Simulation summary

SiS (Pmna) was studied in r2SCAN+rVV10, where its total spin moment equals 0.00 μB/formula unit. Y5Ir3 (P63/mcm) was studied in r²SCAN, where its net magnetic moment equals 0.00 μB per formula unit. Sc3Ag3VSe8 (R-3m) was studied in HISS (remark: another spin order may be lower), where its net moment equals 1.81 μB per formula unit. Cs2NaTiF6 (Fm-3m) was studied in LDA, where its magnetic moment equals 1.00 μB/formula unit.